We ran DFT-PBEsol on Ru4AlGa3 [Im-3m] and found that its cell volume is 213.0 Å³, its number of formula units Z is 2 and its volume per atom is 13.31 Å³.